First-principles data

Task: estimate the r2SCAN result for Mg<sub>2</sub>GeSn<sub>3</sub>O<sub>6</sub> (space group Cm).
Answer: unit cell volume (24 atoms) 413.1 Å³

Q: What does r2SCAN give for MgSr<sub>3</sub>Ba<sub>4</sub>Ge<sub>4</sub> (space group Pm)?
A: The unit cell volume is 413.9 Å³ and the number of atoms in the cell is 12.

Q: What does r2SCANh give for vulcanite CuTe (space group Pmmn)?
A: The unit cell volume is 94.96 Å³ and the number of formula units Z is 2.

Task: estimate the rev-vdW-DF2 result for In<sub>2</sub>Zn<sub>2</sub>S<sub>2</sub>Se<sub>3</sub> (space group P-3m1).
Answer: volume of the unit cell (Z = 1) 213.3 Å³ and volume per atom 23.70 Å³